Computed values

## As2LaTh (R-3m)
r2SCAN+rVV10 results
volume of the unit cell (hexagonal axes): 336.6 Å³
number of formula units Z: 3

## Y6P2As3Sb (C2/m)
DFT (r2SCAN) results
cell volume V: 598.9 Å³
number of atoms in the cell: 24
volume per atom: 24.95 Å³

## CuAu-ordered copper indium diselenide
PET-OMat-S (machine-learned potential) results
volume of the unit cell: 101.4 Å³
number of atoms in the cell: 4
volume per atom: 25.35 Å³

## PSc2Sn (R-3m)
hybrid DFT (HSE06) results
cell volume (hexagonal axes, Z = 3): 258.5 Å³

## C2CoNi4RuZn2 (I4/mmm)
DFT (r2SCAN) results
cell volume (Z = 2): 214.8 Å³

## Y6InBiCO (F-43m)
DFT (LDA) results
cell volume V: 851.8 Å³
number of formula units Z: 4
volume per atom: 21.30 Å³

## CdMg7O8 (P3m1)
DFT (r2SCAN) results
conventional cell volume: 197.1 Å³
number of atoms in the cell: 16

## schiavinatoite (BNbO4)
DFT-PBE results
volume of the conventional unit cell (24 atoms): 217.9 Å³
volume per atom: 9.078 Å³